First-principles data

stannum indium sulfide (In4SnS8) in No. 160 by HSEsol → magnetization M 0.00 Bohr magnetons per atom